First-principles data

Task: estimate the r2SCAN+rVV10 result for Ba2MgP2 (Ibam).
Answer: theoretical E_gap 0.9 eV

Q: What does r2SCAN give for scheelite-type LuVO4?
A: The number of electrons in occupied 5d states per Lu atom is 1.1, the lutetium 5d band centre (filled states only, valence band top at zero) is -3.18 eV, the number of electrons in occupied 4f states per Lu atom is 14, the lutetium 4f band centre (filled states only, valence band top at zero) is -1.86 eV, the number of electrons in occupied 3d states per V atom is 2.9 and the vanadium 3d band centre (filled states only, valence band top at zero) is -3.41 eV.

Q: What does r2SCAN+rVV10 give for Fm-3m TbAs(100) on Pnma BaCeO3(010)?
A: The shortest nearest-neighbour distance across the interface is 2.24 Å and the interface dipole (ID) is 1.92 eV.

Q: What does r2SCAN with HSE06 band edges give for an Al-site vacancy (VAl) in ordered CuAlSe0.5S1.5 (C2) (remark: further charges may be stable)?
A: The (-2/-3) level relative to the valence band maximum is 2.00 eV and the (-2/-3) level's depth below the conduction band minimum is 0.85 eV.

Task: estimate the r2SCAN+rVV10 result for Sc2OBr2 (C2/m).
Answer: distance to the convex hull 14 meV atom⁻¹, cohesive energy (E_coh) 5.22 eV/atom and density 4.08 g/cm3

Q: What does r2SCAN give for Fe4Co5 (I4/mmm)?
A: The shortest Fe–Co distance is 2.44 Å.

Task: estimate the r2SCAN result for BaBiO2Cl (Cmcm) (temp. 300 K).
Answer: cubic anharmonic force as a percentage of the harmonic force at classical thermal displacements 17, four-phonon scattering as a percentage of all scattering of heat-carrying phonons 9 and tunnelling contribution as a percentage of thermal conductivity 4

Task: estimate the r2SCAN+rVV10 result for Rb2La2US6 (C2/m).
Answer: distance to the convex hull 46 meV atom⁻¹, cohesive energy (E_coh) 5.20 eV/atom, density 4.14 g/cm3 and formation energy with SOC -2.062 eV/atom

Task: estimate the r2SCAN result for Ca2AuIn8 (P4/mmm).
Answer: ρλ along the worst axis 17.0 ×10⁻¹⁶ Ω m²

Q: What does HSE06 give for Rb2SrThO4 (P2/m)?
A: The theoretical direct band gap is 4.50 eV, the theoretical Eg^SOC is 4.36 eV and the theoretical minimum vertical band gap in the presence of SOC is 4.39 eV.

Q: What does PBEsol give for KNaZnO2 (C2/c)?
A: The formation energy per atom is -1.4 eV/atom.

Q: What does r2SCAN give for La2ScNi9 (R-3m)?
A: The ρλ along the worst axis is 35.4 ×10⁻¹⁶ Ω m².